At the optB88-vdW level, fcc iridium (space group Fm$\bar{3}$m, no. 225) shows a cell volume V (4 atoms) of 58.56 Å³. According to r²SCAN+rVV10, SmBiTe (space group P4/nmm, no. 129) has a unit cell volume (Z = 2) of 182.4 Å³ and a volume per atom of 30.40 Å³. According to DFT-LDA, GaAlNSb (space group Pmc2$_1$, no. 26) has a conventional cell volume (Z = 2) of 142.2 Å³ and a volume per atom of 17.77 Å³. At the r²SCAN level, InAl4N5 (space group R-3m) shows a unit cell volume (hexagonal axes) of 272.8 Å³, a number of atoms in the cell of 30 and a volume per atom of 9.094 Å³.